We ran r²SCAN on In3GaN3Sb in Pm, monoclinic and found that its frequency of the lowest Γ-point optical mode (negative values denote imaginary frequencies) is 57.76 1/cm.
When tetragonal pentavanadium trisilicide is calculated with r²SCAN, the ΔHf is -0.6 eV atom⁻¹. Experimentally, it has a formation enthalpy of -395 kJ/mol, or -0.512 eV/atom.
We ran r²SCAN+D3(BJ) on NiAs-type beryllium telluride and found that its average DOS within approximately ±0.2 eV of the Fermi level is 0.145 states/eV per atom and its energy relative to zinc blende is 542.9 meV/atom.
When Ca3Pd2In3 in P-62m, hexagonal is calculated with r²SCAN, the avg. Bader vol. (Ca) is 14.2 Å³, the avg. Bader vol. (Pd) is 28.5 Å³ and the avg. Bader vol. (In) is 32.0 Å³.